Computed values

Task: estimate the PBEsol result for CaCrCl$_{5}$ (C2/c, no. 15).
Answer: unit cell volume 671.8 Å³ and number of atoms in the cell 28

Task: estimate the PET-OMAD-S (machine-learned potential) result for TaNbB$_{2}$ (Amm2, no. 38).
Answer: volume of the conventional unit cell 89.40 Å³ and number of formula units Z 2

Q: What does MACE-MPA-0 (machine-learned potential) give for Ti3AlC (Pm-3m)?
A: The unit cell volume is 71.63 Å³ and the number of formula units Z is 1.

Q: What does PBE give for Zr$_{2}$CoP$_{2}$ (P6$_{3}$/mmc, no. 194)?
A: The unit cell volume (10 atoms) is 161.0 Å³.

Task: estimate the r2SCAN+D3(BJ) result for Ge4Ga4Bi4Se3S (P3m1).
Answer: cell volume 442.5 Å³ and number of atoms in the cell 16

Q: What does rSCAN give for AuCuSnBi (P3m1)?
A: The conventional cell volume (Z = 1) is 89.21 Å³ and the volume per atom is 22.30 Å³.

Task: estimate the SevenNet-l3i5+D3(BJ) (machine-learned potential) result for AlGaN$_{2}$ (Cm, no. 8).
Answer: volume of the unit cell 175.1 Å³ and number of formula units Z 4

Q: What does PET-OMat-S (machine-learned potential) give for FeCo$_{9}$Ni$_{2}$ (P3m1, no. 156)?
A: The unit cell volume is 130.3 Å³ and the number of formula units Z is 1.

Q: What does HSE06 give for Li$_{4}$Mg$_{4}$Zn$_{4}$Ta$_{7}$VN$_{20}$ (P1, no. 1)?
A: The unit cell volume is 508.8 Å³ and the number of formula units Z is 1.

Task: estimate the r2SCAN result for TiS (Fm-3m).
Answer: cell volume V (8 atoms) 128.7 Å³

Q: What does r2SCAN+U give for P2-type sodium cobalt oxide?
A: The unit-cell volume is 74.80 Å³, the number of formula units Z is 2 and the volume per atom is 9.350 Å³.

Q: What does r2SCAN+D4 give for LaTeBr (Pnma, no. 62)?
A: The unit cell volume is 365.4 Å³ and the number of formula units Z is 4.

Task: estimate the r2SCAN+D3(BJ)-ATM+SOC result for LaHf$_{2}$Zn$_{3}$In$_{6}$ (C2/m, no. 12).
Answer: cell volume V 505.5 Å³ and number of atoms in the cell 24

Task: estimate the SevenNet-l3i5 (machine-learned potential) result for In$_{2}$NP (P3m1, no. 156).
Answer: cell volume 165.6 Å³ and number of atoms in the cell 8

Q: What does rev-vdW-DF2 give for CsMnBr3 (P63/mmc)?
A: The cell volume V (10 atoms) is 315.9 Å³.

Q: What does HSE06+D3(BJ) give for WNbS3Te (P3m1)?
A: The unit cell volume (6 atoms) is 112.8 Å³ and the volume per atom is 18.80 Å³.

Q: What does vdW-DF2 give for NbIr (P4/mmm)?
A: The volume of the conventional unit cell is 34.48 Å³ and the number of atoms in the cell is 2.

Task: estimate the PBEsol result for ordered Ag$_{3}$Cd$_{0.5}$Zn$_{0.5}$ (Fm$\bar{3}$m, no. 225).
Answer: unit cell volume (32 atoms) 533.1 Å³

Task: estimate the SCAN+rVV10 result for wolframite-type gallium tantalate.
Answer: unit-cell volume (Z = 2) 126.4 Å³

Task: estimate the BEEF-vdW result for MoNbSe$_{4}$ (Pmma, no. 51).
Answer: conventional cell volume (12 atoms) 273.7 Å³

Q: What does EAM (force field) give for Pt$_{2}$PdFe$_{9}$ (P4/mmm, no. 123)?
A: The volume of the conventional unit cell (Z = 1) is 146.1 Å³.

Task: estimate the r2SCAN result for Sr$_{2}$CaSn$_{3}$O$_{9}$ (Pm, no. 6).
Answer: unit-cell volume 779.1 Å³ and number of atoms in the cell 60

Q: What does r2SCAN+rVV10 give for NdGaSb2 (C2221)?
A: The unit-cell volume (16 atoms) is 424.2 Å³.

Task: estimate the r2SCAN result for Sr$_{2}$Ga$_{2}$B$_{2}$O$_{5}$(BO$_{3}$)$_{2}$ (C2, no. 5).
Answer: unit cell volume 408.1 Å³ and number of formula units Z 2